{"formula": "YIr", "sg": "Pnma", "xc": "r²SCAN", "magnetic moment [μB per atom]": 0.00}
{"formula": "rock-salt lanthanum monoxide", "sg": "Fm-3m", "xc": "r²SCAN", "magnetic moment [μB per atom]": 0.00}
{"formula": "HgCdI4", "sg": "P-4m2", "xc": "vdW-DF-cx", "magnetic moment [μB per atom]": 0.00}
{"formula": "NaBiP2Se6", "sg": "P21", "xc": "r²SCAN", "magnetic moment [μB per atom]": 0.00}
{"formula": "tetragonal CsAuI3", "sg": "I4/mmm", "xc": "HSE06", "magnetic moment [μB per atom]": 0.00}
{"formula": "beryllium polyphosphate (BeP2O6)", "sg": "C2", "xc": "r2SCAN+rVV10", "magnetic moment [μB per atom]": 0.00}
{"formula": "AcBiTe", "sg": "I4/mmm", "xc": "PBEsol", "magnetic moment [μB per atom]": 0.00}
{"formula": "Rb3Mo2I9", "sg": "R3m", "xc": "r²SCAN", "magnetic moment [μB per atom]": 0.00}
{"formula": "LaB2N3", "sg": "P63/mcm", "xc": "r²SCAN", "magnetic moment [μB per atom]": 0.00}
{"formula": "strontium dibromide (SrBr2)", "sg": "Pnma", "xc": "r2SCAN+rVV10", "magnetic moment [μB per atom]": 0.00}
{"formula": "HoCu2Si2", "sg": "I4/mmm", "xc": "r²SCAN", "remark": "4f moments left out", "magnetic moment [μB per atom]": 0.00}
{"formula": "caesium tin iodide (CsSnI3)", "sg": "Cmcm", "xc": "r²SCAN", "magnetic moment [μB per atom]": 0.00}